{"compound": "Al3Sb2P", "space_group": "I-4m2", "method": "GGA-PBE", "unit-cell volume [Å³]": 321.7, "number of formula units Z": 2}